Calculated properties

With r2SCAN meta-GGA, we obtain for the Cl_S–Re_Mo pair in 2H-MoS2 a transition level above valence band (+2/+1) of -0.08 eV and a transition level above valence band (+1/0) of 0.39 eV.